First-principles data

[HSE06+D3] Ba2CaC6O6N6 [R-3]: calculated smallest valence-to-conduction band separation at the same k-point = 6.11 eV, theoretical density = 3.72 g/cc, formation energy with respect to competing phases = -24 meV atom⁻¹
[r2SCAN+rVV10] Cu₄ZrTe₄ [I4̄2m, tetragonal] (remark: without LO-TO splitting): ω_max(Γ) = 254 cm-1
[r²SCAN] TiFeZn4 [F-43m]: DOS at EF = 0.38 per eV per atom
[r²SCAN] Hf₂CoSi₂ [C2/m, monoclinic]: shear modulus μ = 112 GPa, Young's modulus E = 276 GPa, negative ratio of transverse to axial strain = 0.23, theoretical density = 10.2 g/cc, bulk modulus = 173 GPa, universal anisotropic index = 0.16
[r2SCAN+rVV10] Ag₂SnTe₂S [Cmc2₁, orthorhombic]: splitting of the top two valence bands = 0.10 eV
[r²SCAN] Ba3Ga2Al4 [C2/m]: single-crystal elastic constant C11 = 65.8 GPa, single-crystal elastic constant C12 = 17.7 GPa, single-crystal elastic constant C13 = 20.5 GPa, single-crystal elastic constant C22 = 84.0 GPa, single-crystal elastic constant C23 = 22.8 GPa, single-crystal elastic constant C33 = 75.3 GPa
[r2SCAN+rVV10 with HSE06 band edges] MgBeSn2As4 [I-4], As vacancy, in the growth that favours it most: defect formation energy of the +1 charge state for EF at the valence band edge = 1.47 eV, defect formation energy of the 0 charge state for EF at the valence band edge = 1.62 eV, defect formation energy of the -1 charge state for EF at the valence band edge = 2.10 eV
[r²SCAN] TaNb₆ [I4/mmm, tetragonal]: partial DOS of Ta 5d states at EF per eV and Ta atom = 1.13, partial DOS of Nb 4d states at EF per eV and Nb atom = 1.17
[PBEsol0] RbVBr₃ [P6₃/mmc, hexagonal], uniaxial strain ∥ [11̄00]: +1.5%: net magnetic moment μ = 0.60 μB/atom
[r²SCAN] BaGa4O7 [Pmn21] (remark: without LO-TO splitting): ω_max(Γ) = 790 cm-1
[r²SCAN] Cd₂Ni₃Si [R3̄m, rhombohedral], lattice parameters set to Mg₂Ni₃Si values: lowest optical-branch frequency at the BZ center (negative for an imaginary mode) = 128.1 cm-1
[dielectric-dependent PBE0] GaN channel with an AlDyO₃ dielectric (remark: a learned potential made the glass; 4f levels left out): calculated Eg (insulator) = 6.302 eV
[r2SCAN+rVV10] AgCdGaTe₃ [Cm, monoclinic]: bulk modulus K = 46 GPa
[r2SCAN with HSE06 band edges] corundum-type In₂O₃, interstitial oxygen (Oᵢ): double donor level (+2/+1) above Ev = 0.46 eV, double donor level (+2/+1) below Ec = 2.28 eV, donor level (+1/0) above Ev = 1.06 eV, donor ionization energy (+1/0) = 1.68 eV
[r²SCAN] TlCoZrS₃ [P2₁/m, monoclinic]: ΔEf = -1.14 eV/atom
[r2SCAN+rVV10] CaSn₃S₄ [Pm, monoclinic]: in-plane electron mass = 0.20 m0, me* (DOS) = 0.36 m0, effective density of states in the conduction band at 300 K = 5.4e+18 cm^-3, energy separation to the next conduction band = 0.44 eV, hole effective mass = 0.21 m0, intralayer hole effective mass = 0.17 m0
[r²SCAN] ScIn(BO₃)₂ [R3̄, rhombohedral], (101̄4) facet, terminated by a half layer of O, with a half layer of O and ScInB₂O₂ beneath: Δz of surface O (positive away from the slab center) = -1.18 Å
[r²SCAN] Sr₄HfO₆ [R3̄c, rhombohedral]: static dielectric constant = 18.6
[r²SCAN] CaAl4S7 [Pmn21]: electronic dielectric constant = 4.13, ionic part of the relative permittivity = 3.32, RI = 2.03, optical anisotropy Δn = 0.038, R (below Eg) = 0.116, electronic contribution to the polarizability = 35.0 Å³ per formula unit
[r²SCAN] KAlSe₂O₈ [C2/m, monoclinic] (remark: doubtful): hole eff. mass (directional harmonic avg.) = 2.401 m0
[r2SCAN+D3(BJ)] NbWSSe₃ [P3m1, trigonal], under biaxial strain of -1.6% in the (0001) plane: lowest optical-branch frequency at the BZ center (negative for an imaginary mode) = 23.90 cm-1
[r²SCAN] SrMg₂InSi [I4mm, tetragonal]: small-sphere absorption in water over the 400–700 nm range = 15 μm²/μm³, small-sphere absorption in water over the 700–1350 nm range = 7.4 μm²/μm³
[r²SCAN] Ni₃CoS₄ [P4̄3m, cubic]: small-sphere absorption in water over the 400–700 nm range = 32 μm²/μm³, small-sphere absorption in water over the 700–1350 nm range = 7.5 μm²/μm³
[G0W0 from r2SCAN] Cs₃NaMo₂O₈ [P3̄m1, trigonal], gap: G0W0: calculated G0W0 direct quasiparticle gap = 7.51 eV
[r2SCAN+rVV10 with HSE06 band edges] galena (PbS) [Fm-3m], interstitial Ta (remark: further charges may be stable): transition level (+5/+4) above Ev = 0.78 eV, transition level (+5/+4) below Ec = 0.03 eV, transition level (+4/+3) above Ev = 0.79 eV, transition level (+4/+3) below Ec = 0.02 eV, triple donor level (+3/+2) above Ev = 0.80 eV, triple donor level (+3/+2) below Ec = 0.01 eV
[r2SCAN+rVV10] Sr₅P₃F [P6₃/mcm, hexagonal] (remark: has imaginary modes; without LO-TO splitting): ω_max(Γ) = 267 cm-1
[r²SCAN] WSe₃ [Pm3̄m, cubic] (remark: doubtful): lowest optical-branch frequency at the BZ center (negative for an imaginary mode) = -73.86 cm-1
[r²SCAN] Ca₄Pd₂PtAg [R3̄m, rhombohedral]: R at λ = 450 nm = 53 %, R at λ = 550 nm = 65 %, R at λ = 633 nm = 74 %, R at λ = 650 nm = 74 %
[r2SCAN + spin-orbit coupling] SrPdTeO₆ [P312, trigonal], hole transport: thermoelectric power at 300 K and a carrier density of 1e+18 cm⁻³ = 662 μV K⁻¹, thermoelectric power at 300 K and a carrier density of 1e+19 cm⁻³ = 465 μV K⁻¹, thermoelectric power at 300 K and a carrier density of 1e+20 cm⁻³ = 273 μV K⁻¹, thermoelectric power at 300 K and a carrier density of 1e+21 cm⁻³ = 122 μV K⁻¹
[PET-OMat-S (machine-learned potential)] In₂AgSb [Amm2, orthorhombic]: shear modulus (VRH average) = 8.85 GPa, E_Hill = 24.71 GPa, isotropic Poisson ratio (VRH) = 0.396, vL (polycrystal) = 2.855 km/s, transverse elastic wave velocity in the polycrystal = 1.187 km/s, Debye temperature from elastic constants = 128.2 K
[r²SCAN] CaY₃Pt₈ [P3m1, trigonal]: average interband dielectric loss factor ε″ over the 800–2500 nm band = 45
[r²SCAN] TaW₄Mo [P2₁/m, monoclinic]: small-sphere absorption in water over the 400–700 nm range = 11 μm²/μm³, small-sphere absorption in water over the 700–1350 nm range = 4.3 μm²/μm³